Simulation summary

formula & space group & system & theory & remark & result \\
\hline
In2SnO5 & Pnma & point defect Cu_i & a hydrogen-like model (on r2SCAN's band mass) & a hydrogen-like estimate & donor depth below E_c 0.01 eV \\
Be2GeSiN4 & I-4 & vanadium replacing silicon & r2SCAN, against HSE06's band edges & - & donor depth below E_c 2.13 eV; acceptor ionisation energy (E_A − E_V) 3.62 eV; deepest defect level measured from the nearest band edge 2.13 eV \\